Calculated properties

Task: estimate the r2SCAN+rVV10 result for the (0 1 0) surface plane of O7 Se1 Te2 [No. 31] (outermost layer O, subsurface Se, 2 O and O).
Answer: cleavage energy per unit area 44.3 meV Å⁻² and scalar surface stress ½ Tr f (positive if tensile) 0.2 N/m

Task: estimate the r2SCAN+rVV10 result for the (0 1 0) surface plane of black phosphorus (P) (outermost layer P, subsurface P).
Answer: cleavage energy per unit area 26.9 meV Å⁻² and scalar surface stress ½ Tr f (positive if tensile) -0.2 N/m

Q: What does r2SCAN+rVV10 give for the (0 0 1) surface plane of Pt1 S4 Sn1 [No. 10] (outermost layer S, subsurface S and PtSn)?
A: The cleavage energy per unit area is 20.8 meV Å⁻² and the scalar surface stress ½ Tr f (positive if tensile) is 0.2 N/m.